Computed values

formula, symmetry, method, result
Ge3B7As3N7, P-3, DFT-r2SCAN, conventional cell volume (80 atoms) 1159 Å³; volume per atom 14.49 Å³
tetragonal N3ScTh, P4/mbm, DFT-r2SCAN, conventional cell volume (10 atoms) 132.7 Å³
NaTl-type InNa, -, DFT-r2SCAN, conventional cell volume (Z = 8) 392.9 Å³
orthorhombic In7K2Sr, Cmcm, DFT-r2SCAN, conventional cell volume (40 atoms) 1205 Å³
orthorhombic MoNiRuW, Pmm2, SevenNet-l3i5 (machine-learned potential), conventional cell volume 57.29 Å³; number of atoms in the cell 4; volume per atom 14.32 Å³
Sc4Mn4Si7, I4/mmm, DFT-r2SCAN, conventional cell volume 896.4 Å³; number of formula units Z 4
tetragonal CaGa2PdPt, P4/nmm, PET-OMAD-S (machine-learned potential), conventional cell volume 184.2 Å³; number of atoms in the cell 10
orthorhombic BCo3, Pnma, DFT-PBE, conventional cell volume (16 atoms) 149.9 Å³
cubic AuCl6Cs2Ga, Fm-3m, DFT-PBEsol, conventional cell volume (Z = 4) 1042 Å³
α-P2Zn3, -, DFT-PBE, conventional cell volume 754.0 Å³; number of formula units Z 8; volume per atom 18.85 Å³
Fe5NiSnGe, Amm2, DFT-PBE, conventional cell volume 206.8 Å³; number of atoms in the cell 16
rhombohedral Al11Co7, R-3m, DFT-r2SCAN, conventional cell volume (hexagonal axes) 736.0 Å³; number of formula units Z 3
rhombohedral IrLaRu3Sn6Te6, R3, DFT-r2SCAN, conventional cell volume (hexagonal axes) 1257 Å³; number of formula units Z 3; volume per atom 24.64 Å³
orthorhombic CaCuP, Amm2, HSE03, conventional cell volume (Z = 2) 113.1 Å³
TiNiGe, P-62m, N12, conventional cell volume (9 atoms) 120.7 Å³
tetragonal AlNbO6Sr2, I4/m, DFT-PBEsol, conventional cell volume (20 atoms) 234.4 Å³; volume per atom 11.72 Å³